DFT (r2SCAN) gives Rb$_{2}$PmPuO$_{6}$ (Fm$\bar{3}$m) a volume of the unit cell of 660.0 Å³ and a number of atoms in the cell of 40.

r2SCAN+SOC predicts that Rb$_{2}$HgF$_{6}$ (Fm$\bar{3}$m) has a volume of the unit cell (Z = 4) of 642.1 Å³ and a volume per atom of 17.84 Å³.

DFT (r2SCAN) predicts that Pd$_{7}$GaP$_{2}$ (I4/mmm) has a volume of the unit cell (Z = 2) of 299.0 Å³.

MS-B86bl gives Al$_{4}$As$_{3}$Sb (P$\bar{4}$m2) a volume of the unit cell of 199.7 Å³ and a number of formula units Z of 1.

DFT (LDA) predicts that Zr$_{2}$TiVAs$_{2}$ (Immm) has a volume of the unit cell of 195.4 Å³ and a number of formula units Z of 2.

DFT (r2SCAN) gives Ca$_{2}$Ag$_{3}$GaAl$_{4}$ (P$\bar{4}$m2) a volume of the unit cell of 204.6 Å³ and a number of formula units Z of 1.

B3LYP predicts that BiSbTeSe$_{2}$ (R3m) (remark: it relaxed far from the starting structure) has a volume of the unit cell (hexagonal axes, Z = 3) of 682.4 Å³.

DFT (r2SCAN) gives Zr$_{2}$NbSe (P4/nmm) a volume of the unit cell of 171.4 Å³ and a number of atoms in the cell of 8.

DFT (r2SCAN) predicts that HfNbMo$_{2}$ (P4/mmm) has a volume of the unit cell (Z = 1) of 69.61 Å³.

DFT (r2SCAN) predicts that Li$_{8}$O(BO$_{3}$)$_{2}$ (P$\bar{1}$) has a volume of the unit cell of 142.8 Å³ and a number of atoms in the cell of 17.

PET-OMat-S (machine-learned potential) gives Sc2HfZrIr2Co2 (P-4m2) a volume of the unit cell of 133.7 Å³, a number of formula units Z of 1 and a volume per atom of 16.71 Å³.

DFT (PBEsol) predicts that K2HfZrO6 (Cm) has a volume of the unit cell of 283.3 Å³ and a number of atoms in the cell of 20.

hybrid DFT (HSE06) predicts that ZnBeSi$_{2}$N$_{4}$ (Pc) has a volume of the unit cell of 149.3 Å³ and a number of formula units Z of 2.

PBE+U predicts that Ag$_{6}$MnNi$_{2}$O$_{6}$ (C2/c) has a volume of the unit cell of 946.2 Å³ and a number of formula units Z of 4.

DFT (PBEsol) gives InB$_{4}$N$_{5}$ (Imm2) a volume of the unit cell (Z = 2) of 146.1 Å³.

rev-vdW-DF2 predicts that Th$_{2}$N$_{2}$Te (I4/mmm) has a volume of the unit cell (10 atoms) of 217.9 Å³.